DFT results

At the DFT-r2SCAN level, Na2SeO4 in Fddd shows a phonon entropy at 50 K of 14.7 J/(mol K), a phonon entropy at 100 K of 50.4 J/(mol K), a phonon entropy at 200 K of 114.8 J/(mol K), a phonon entropy at 298 K of 164.5 J/(mol K), a phonon entropy at 600 K of 268.8 J/(mol K) and a phonon entropy at 1000 K of 353.5 J/(mol K).
According to PBEsol+DMFT, IrMnRhV in Pmmm (under biaxial strain of +3% in the (001) plane) has a Sommerfeld coefficient γ of 34.720 mJ/(mol K²).
At the DFT-r2SCAN level, As2CaPt in P2/m shows an E_above_hull of 77 meV/atom, a cohesive energy Ec of 4.28 eV per atom, a N(EF) of 0.10 per eV per atom, a bare electronic specific heat coefficient γ of 0.92 mJ/(mol K²), a mass per unit volume of 7.34 g cm⁻³ and a formation energy with SOC of -0.883 eV per atom.
At the DFT-r2SCAN level, MnSe4Zn3 in P-43m shows a phonon entropy at 50 K of 40.0 J/(mol K), a phonon entropy at 100 K of 112.0 J/(mol K), a phonon entropy at 200 K of 224.0 J/(mol K), a phonon entropy at 298 K of 297.6 J/(mol K), a phonon entropy at 600 K of 433.6 J/(mol K) and a phonon entropy at 1000 K of 535.2 J/(mol K).